{"formula": "IrRu3V2", "sg": "#10", "xc": "DFT (r2SCAN)", "elastic tensor component C46 [GPa]": 30.5}
{"formula": "NbPSe", "sg": "#71", "xc": "DFT (r2SCAN)", "elastic tensor component C44 [GPa]": 81.7, "elastic tensor component C55 [GPa]": 97.9, "elastic tensor component C66 [GPa]": 78.1}
{"formula": "iron(III) tantalate", "sg": "#13", "xc": "r2SCAN+U", "elastic tensor component C11 [GPa]": 306, "elastic tensor component C12 [GPa]": 171, "elastic tensor component C13 [GPa]": 166, "elastic tensor component C22 [GPa]": 311, "elastic tensor component C23 [GPa]": 132, "elastic tensor component C33 [GPa]": 354}
{"formula": "AuPSe4", "sg": "#2", "xc": "r2SCAN+rVV10", "elastic tensor component C11 [GPa]": 31.0, "elastic tensor component C12 [GPa]": 13.7, "elastic tensor component C13 [GPa]": 15.3, "elastic tensor component C22 [GPa]": 29.1, "elastic tensor component C23 [GPa]": 15.6, "elastic tensor component C33 [GPa]": 27.8}
{"formula": "Ca3SnTe4", "sg": "#123", "xc": "r2SCAN+rVV10", "elastic tensor component C11 [GPa]": 78.8, "elastic tensor component C12 [GPa]": 38.7, "elastic tensor component C13 [GPa]": 12.0, "elastic tensor component C33 [GPa]": 103, "elastic tensor component C44 [GPa]": 17.4, "elastic tensor component C66 [GPa]": 47.1}
{"formula": "Ag2S3Sb", "sg": "#44", "xc": "r2SCAN+rVV10", "elastic tensor component C11 [GPa]": 144, "elastic tensor component C12 [GPa]": 50.1, "elastic tensor component C13 [GPa]": 60.5, "elastic tensor component C22 [GPa]": 65.9, "elastic tensor component C23 [GPa]": 30.3, "elastic tensor component C33 [GPa]": 29.1}
{"formula": "CrS4Y2", "sg": "#29", "xc": "DFT (r2SCAN)", "elastic tensor component C11 [GPa]": 112, "elastic tensor component C12 [GPa]": 47.8, "elastic tensor component C13 [GPa]": 55.4, "elastic tensor component C22 [GPa]": 137, "elastic tensor component C23 [GPa]": 42.4, "elastic tensor component C33 [GPa]": 141}
{"formula": "C26H24N2NiO2S4", "sg": "#2", "xc": "r2SCAN+rVV10", "elastic tensor component C24 [GPa]": 0.8, "elastic tensor component C25 [GPa]": -0.7, "elastic tensor component C26 [GPa]": 3.0, "elastic tensor component C34 [GPa]": -0.2, "elastic tensor component C35 [GPa]": -4.8, "elastic tensor component C36 [GPa]": 1.6}
{"formula": "Ga3Sm5", "sg": "#130", "xc": "DFT (r2SCAN)", "elastic tensor component C11 [GPa]": 94.4, "elastic tensor component C12 [GPa]": 31.2, "elastic tensor component C13 [GPa]": 43.6, "elastic tensor component C33 [GPa]": 66.3, "elastic tensor component C44 [GPa]": 30.2, "elastic tensor component C66 [GPa]": 33.5}
{"formula": "ferric arsenate", "sg": "#2", "xc": "r2SCAN+U", "elastic tensor component C24 [GPa]": 27.9, "elastic tensor component C25 [GPa]": 1.2, "elastic tensor component C26 [GPa]": -21.1, "elastic tensor component C34 [GPa]": 28.3, "elastic tensor component C35 [GPa]": 7.6, "elastic tensor component C36 [GPa]": -9.8}
{"formula": "Be2CuGaSe4", "sg": "#121", "xc": "DFT (r2SCAN)", "elastic tensor component C11 [GPa]": 113, "elastic tensor component C12 [GPa]": 54.8, "elastic tensor component C13 [GPa]": 56.9, "elastic tensor component C33 [GPa]": 116, "elastic tensor component C44 [GPa]": 55.1, "elastic tensor component C66 [GPa]": 53.7}
{"formula": "C6H10N2Na2O10S2Zn", "sg": "#14", "xc": "r2SCAN+rVV10", "elastic tensor component C11 [GPa]": 74.5, "elastic tensor component C12 [GPa]": 24.1, "elastic tensor component C13 [GPa]": 17.8, "elastic tensor component C22 [GPa]": 34.3, "elastic tensor component C23 [GPa]": 20.0, "elastic tensor component C33 [GPa]": 41.8}
{"formula": "PdTi5S10", "sg": "P-1", "xc": "DFT (r2SCAN)", "elastic tensor component C11 [GPa]": 155, "elastic tensor component C12 [GPa]": 27.3, "elastic tensor component C13 [GPa]": 34.3, "elastic tensor component C22 [GPa]": 71.7, "elastic tensor component C23 [GPa]": 45.5, "elastic tensor component C33 [GPa]": 111}
{"formula": "CuPS4", "sg": "#15", "xc": "r2SCAN+rVV10", "elastic tensor component C44 [GPa]": 5.7, "elastic tensor component C55 [GPa]": 22.5, "elastic tensor component C66 [GPa]": 3.0, "elastic tensor component C15 [GPa]": 41.1, "elastic tensor component C25 [GPa]": -0.5, "elastic tensor component C35 [GPa]": 8.4}
{"formula": "BiCa2O4", "sg": "#55", "xc": "DFT (r2SCAN)", "elastic tensor component C11 [GPa]": 226, "elastic tensor component C12 [GPa]": 68.0, "elastic tensor component C13 [GPa]": 68.8, "elastic tensor component C22 [GPa]": 144, "elastic tensor component C23 [GPa]": 83.2, "elastic tensor component C33 [GPa]": 214}
{"formula": "NaCl-type protactinium nitride", "xc": "DFT (r2SCAN)", "elastic tensor component C11 [GPa]": 441, "elastic tensor component C12 [GPa]": 130, "elastic tensor component C44 [GPa]": 75.2}
{"formula": "B4Ta3Zr", "sg": "#25", "xc": "DFT (r2SCAN)", "elastic tensor component C11 [GPa]": 528, "elastic tensor component C12 [GPa]": 160, "elastic tensor component C13 [GPa]": 147, "elastic tensor component C22 [GPa]": 493, "elastic tensor component C23 [GPa]": 145, "elastic tensor component C33 [GPa]": 443}
{"formula": "Y4PdPt5", "sg": "C2/m", "xc": "DFT (r2SCAN)", "elastic tensor component C11 [GPa]": 158, "elastic tensor component C12 [GPa]": 111, "elastic tensor component C13 [GPa]": 80.1, "elastic tensor component C22 [GPa]": 185, "elastic tensor component C23 [GPa]": 112, "elastic tensor component C33 [GPa]": 208}
{"formula": "C6CoCs2N6Rb", "sg": "#14", "xc": "DFT (r2SCAN)", "elastic tensor component C11 [GPa]": 20.0, "elastic tensor component C12 [GPa]": 15.8, "elastic tensor component C13 [GPa]": 10.4, "elastic tensor component C22 [GPa]": 28.9, "elastic tensor component C23 [GPa]": 10.3, "elastic tensor component C33 [GPa]": 23.3}
{"formula": "AuCaCuGa2", "sg": "#119", "xc": "DFT (r2SCAN)", "elastic tensor component C11 [GPa]": 112, "elastic tensor component C12 [GPa]": 41.6, "elastic tensor component C13 [GPa]": 73.6, "elastic tensor component C33 [GPa]": 119, "elastic tensor component C44 [GPa]": 16.9, "elastic tensor component C66 [GPa]": 18.6}
{"formula": "GaMg2Ti", "sg": "#123", "xc": "DFT (r2SCAN)", "elastic tensor component C11 [GPa]": 116, "elastic tensor component C12 [GPa]": 51.9, "elastic tensor component C13 [GPa]": 41.9, "elastic tensor component C33 [GPa]": 132, "elastic tensor component C44 [GPa]": 65.0, "elastic tensor component C66 [GPa]": 64.0}
{"formula": "Al3Cu2NiYZr2", "sg": "#38", "xc": "DFT (r2SCAN)", "elastic tensor component C11 [GPa]": 159, "elastic tensor component C12 [GPa]": 96.1, "elastic tensor component C13 [GPa]": 103, "elastic tensor component C22 [GPa]": 191, "elastic tensor component C23 [GPa]": 67.5, "elastic tensor component C33 [GPa]": 187}
{"formula": "Rh5Sc3", "sg": "#65", "xc": "DFT (r2SCAN)", "elastic tensor component C11 [GPa]": 216, "elastic tensor component C12 [GPa]": 152, "elastic tensor component C13 [GPa]": 144, "elastic tensor component C22 [GPa]": 231, "elastic tensor component C23 [GPa]": 124, "elastic tensor component C33 [GPa]": 233}
{"formula": "Al2Co3Mg", "sg": "#123", "xc": "DFT (r2SCAN)", "elastic tensor component C11 [GPa]": 263, "elastic tensor component C12 [GPa]": 76.1, "elastic tensor component C13 [GPa]": 61.6, "elastic tensor component C33 [GPa]": 172, "elastic tensor component C44 [GPa]": 133, "elastic tensor component C66 [GPa]": 128}
{"formula": "barium superoxide", "sg": "#14", "xc": "DFT (r2SCAN)", "elastic tensor component C46 [GPa]": 1.9}
{"formula": "F4FeSr", "sg": "#15", "xc": "r2SCAN+U", "elastic tensor component C11 [GPa]": 112, "elastic tensor component C12 [GPa]": 52.7, "elastic tensor component C13 [GPa]": 61.0, "elastic tensor component C22 [GPa]": 100, "elastic tensor component C23 [GPa]": 57.8, "elastic tensor component C33 [GPa]": 122}
{"formula": "BaMnO8P2", "sg": "#12", "xc": "r2SCAN+U", "elastic tensor component C44 [GPa]": 50.2, "elastic tensor component C55 [GPa]": 44.3, "elastic tensor component C66 [GPa]": 56.0, "elastic tensor component C15 [GPa]": -20.5, "elastic tensor component C25 [GPa]": -14.1, "elastic tensor component C35 [GPa]": -15.0}
{"formula": "GeSb2Zr6", "sg": "#189", "xc": "DFT (r2SCAN)", "elastic tensor component C11 [GPa]": 210, "elastic tensor component C12 [GPa]": 92.9, "elastic tensor component C13 [GPa]": 76.9, "elastic tensor component C33 [GPa]": 187, "elastic tensor component C44 [GPa]": 69.3}
{"formula": "Sr2NiIrIn4", "sg": "Amm2", "xc": "DFT (r2SCAN)", "elastic tensor component C11 [GPa]": 101, "elastic tensor component C12 [GPa]": 62.5, "elastic tensor component C13 [GPa]": 33.3, "elastic tensor component C22 [GPa]": 106, "elastic tensor component C23 [GPa]": 37.9, "elastic tensor component C33 [GPa]": 62.7}
{"formula": "Cd2IrNa3O6", "sg": "#12", "xc": "DFT (r2SCAN)", "elastic tensor component C46 [GPa]": -3.0}
{"formula": "AgLa4", "sg": "#139", "xc": "DFT (r2SCAN)", "elastic tensor component C11 [GPa]": 59.3, "elastic tensor component C12 [GPa]": 14.0, "elastic tensor component C13 [GPa]": 25.0, "elastic tensor component C33 [GPa]": 54.4, "elastic tensor component C44 [GPa]": 26.9, "elastic tensor component C66 [GPa]": 15.2}
{"formula": "Ba3Fe2Ge4O14", "sg": "#5", "xc": "r2SCAN+U and HSE06", "elastic tensor component C46 [GPa]": -7.2}